Computed values

1. TiZrVC2 in R3m: DFT (PBEsol) ρλ figure of merit for basal-plane transport 11.19 10⁻¹⁶ Ω m², (ρλ)_c 17.34 10⁻¹⁶ Ω m², Poisson's ratio (Voigt–Reuss–Hill average) 0.312, vL (polycrystal) 6.695 km s⁻¹, polycrystalline transverse sound velocity 3.499 km s⁻¹, Debye temperature (elastic) 505.8 K
2. InAlN2 in Pmc21: DFT (PBE) effective mass of electrons 0.19 m₀
3. In2NP in R3m: DFT (PBEsol) V/N 20.2 Å³/atom
4. MnTaBr6 in #58: r2SCAN+U+rVV10 density 5.07 g cm⁻³
5. RbO3Br in #160: PET-OMAD-S (machine-learned potential) V/N 17.8 Å³/atom
6. GaGe3Si6 in #119: PBEsol, fully quasi-harmonic direction-averaged CLTE (PBEsol, full QHA, T = 300 K) 3.2 ×10⁻⁶ K⁻¹
7. Hf2RuPd in Fm-3m: DFT (PBE) V/N 17.8 Å³/atom
8. RbPd2Sb2 in #139: DFT (r2SCAN) density 6.42 g cm⁻³, cohesion energy 3.29 eV/atom, total density of states (TDOS) at EF 0.49 per eV per atom
9. HgPtCl6 in #148: r2SCAN+rVV10, at 300 K with vibrations mean atomic volume at room temperature (r²SCAN, lattice vibrations included) 23.27 Å³/atom
10. GeH3AsO6 in P63: r2SCAN+rVV10 V/N 8.8 Å³/atom
11. Ca2MgGaN3 in #8: hybrid DFT (HSE06) calculated bandgap 2.04 eV
12. Li2GeS3 in #36, temperature: 300: DFT (r2SCAN) 4-phonon to total scattering rate ratio for heat-carrying modes (phonon BTE, r2SCAN, 300 K) 16 %, Λ50 at room temperature (phonon BTE, r2SCAN) 45.7 nm
13. Zr2SiN3Cl3 in #157: hybrid DFT (HSE06) calculated bandgap 3.09 eV
14. BaPdSb in #187: DFT (r2SCAN) ρ(300 K) 29.5 μΩ cm
15. Zn3WO6 in #146: an optimally tuned hybrid (PBE-based) SR exact-exchange weight from optimal tuning 24.6 %, Wannier spread Ω of the orbital used for tuning 1.02 Å²
16. BaMgGa3 in #119: DFT (r2SCAN) density 5.20 g cm⁻³, decomposition energy (negative if stable) -2 meV per atom, cohesion energy 2.91 eV/atom, total density of states (TDOS) at EF 0.37 per eV per atom
17. Cs2SiCl6 in #225: time-dependent LDA main EELS peak energy (TDDFT) 22.3 eV
18. TbCo2P2 in #139: DFT (r2SCAN) (remark: 4f moments left out; the magnetic order is undecided) net spin moment 0.00 μB per atom
19. rock-salt NbC in #225, Nb-site Hf, substituted fraction x = 1/16: DFT (r2SCAN) mean density of states in a window of roughly ±0.4 eV centred on EF 0.348 states/eV per atom
20. w-BN in P63mc: TASK calculated bandgap 6.27 eV [experimental value: BN (hexagonal, P63/mmc): band gap = 6.5 eV (approximate)]
21. Rh2TeBr4Cl in #2: r2SCAN+D4 density 5.69 g cm⁻³
22. Ca2PI in #166: r2SCAN+rVV10 density 3.38 g cm⁻³, decomposition energy (negative if stable) -67 meV per atom, cohesion energy 4.00 eV/atom
23. LiLuO2 in #62: hybrid DFT (HSE06) calculated minimum direct band gap 6.12 eV
24. Re3Cl13 in P1: r2SCAN+rVV10 V/N 24.3 Å³/atom